Crystal; Space group; Theory; Orbital moment μL of Co for spins parallel to the c axis [μ_B]
Sr2CoIr2; Immm; r2SCAN+SOC; 0.090